Cs₂HgSiCl₆ (Fm3̄m) by r2SCAN+rVV10 => m*_DOS (electrons) 1.2 m_0, conduction-band effective DOS at 300 K 3.2e+19 cm⁻³, energy separation between the two lowest conduction bands 2.63 eV, hole eff. mass 0.96 m_0, density-of-states mass md* for holes 4.0 m_0, effective valence band density of states (300 K) 2e+20 cm⁻³
LiCdSb (F-43m) by r2SCAN+rVV10 => m*_DOS (electrons) 0.069 m_0, conduction-band effective DOS at 300 K 4.6e+17 cm⁻³, energy separation between the two lowest conduction bands 1.91 eV, hole eff. mass 0.28 m_0, density-of-states mass md* for holes 1.0 m_0, effective valence band density of states (300 K) 2.6e+19 cm⁻³
CaFe₂Br₈ (C2/m) by r2SCAN+U+rVV10 => m*_DOS (electrons) 10 m_0, conduction-band effective DOS at 300 K 8e+20 cm⁻³, energy of the next same-spin conduction band above the lowest conduction band 0.00 eV, hole eff. mass 4.5 m_0, density-of-states mass md* for holes 5.5 m_0, effective valence band density of states (300 K) 3.2e+20 cm⁻³
K₂Li₄BiSb (Pmm2) by r2SCAN+rVV10 => m*_DOS (electrons) 0.23 m_0, conduction-band effective DOS at 300 K 2.8e+18 cm⁻³, energy separation between the two lowest conduction bands 0.61 eV, hole eff. mass 0.40 m_0, density-of-states mass md* for holes 0.82 m_0, effective valence band density of states (300 K) 1.9e+19 cm⁻³